Calculated properties

Calculations on orthorhombic La2Co5NiCu4 (Cmmm) with r2SCAN meta-GGA yield a unit cell volume (Z = 2) of 358.3 Å³.

With DFT (PBE), we obtain for orthorhombic BaSrZr2O6 (Imm2) (remark: doubtful: the cell may not be fully relaxed) a conventional cell volume of 298.2 Å³ and a number of formula units Z of 2.

Calculations on tetragonal LaCu2GeSi (I4mm) with SevenNet-l3i5 (machine-learned potential) yield a conventional cell volume of 177.2 Å³ and a number of formula units Z of 2.

Calculations on B20 NiSi (P213) with DFT (PBEsol) yield a cell volume of 89.26 Å³ and a number of formula units Z of 4.